First-principles data

DyPaPo4 (Imm2) by r2SCAN+rVV10 → net moment without 4f moments 0.00 μB per formula unit
ordered Ge0.4375Si0.5625 (R3m) by DFT-PBEsol → lowest optical phonon at the zone centre (negative if imaginary) 38.62 cm⁻¹, mean lattice thermal conductivity at 300 K 34.80 W/(m K), lattice thermal conductivity across the c axis at 300 K 41.23 W/(m K), lattice thermal conductivity along the c axis at 300 K 21.94 W/(m K), mean lattice thermal conductivity at 300 K with a single isotope of each element 38.76 W/(m K)
Rb2Au2TiS4 (P42/mcm) by r2SCAN+rVV10 → quadrupole coupling size (Ti) 6.19 MHz, highest NQR line (Ti) 1.33 MHz, field gradient Vzz (S) 7.60 ×10²¹ V/m², field gradient's asymmetry (S) 0.59, quadrupole coupling size (S) 12.7 MHz, highest NQR line (S) 6.74 MHz
CuNbS3 (Pnma), Nb on the Cu site by DFT-HSE06 (remark: further charges may be stable) → transition level above valence band (+3/+1) 0.50 eV, transition level below conduction band (+3/+1) 0.52 eV, transition level above valence band (+1/0) 0.71 eV, transition level below conduction band (+1/0) 0.31 eV
CaCN2 (R-3m) by r2SCANh → energy of formation -1.02 eV per atom [experimental value: formation enthalpy -84 kcal/mol (298 K)]
Co3CuSc2 (R-3m) by DFT-r2SCAN → interband ε2 (3 eV) 15, interband ε2 (5 eV) 8.1
Au3In2Si (Cmcm) by DFT-r2SCAN → reflectance (450 nm) 74 %, reflectance (550 nm) 75 %, reflectance (633 nm) 74 %, reflectance (650 nm) 74 %
C14H13N3O2S (P-1) by r2SCAN+rVV10 → energy above hull 267 meV/atom, cohesive energy 4.97 eV/atom, density 1.54 g/cm³
film of monoclinic HfO2(111) on orthorhombic YCuS2(100) by r2SCAN+rVV10 with HSE06 band edges → valence offset (film less substrate) -2.52 eV, conduction offset (film less substrate) 0.497 eV
alpha-As2Te3 (C2/m), +3% uniaxial strain along [001] by PBEsol+D3(BJ) → theoretical smallest direct gap 0.490 eV [experimental value: unstrained As2Te3 (C2/m): band gap 1.0 eV (298 K)]
GaLa2Rh2 (C2/c) by DFT-r2SCAN (remark: metallic, and in good metals electrons carry most of the heat) → bulk over shear modulus 4.89, longitudinal sound speed 3.71 km/s, transverse sound speed 1.49 km/s, mean sound speed 1.68 km/s, Debye temperature 179 K, minimum lattice thermal conductivity 0.47 W/(m K)
Ga3LaSc2 (P4/mmm), +0.8% biaxial strain in the (001) plane by HISS → volume 21.4 Å³ per atom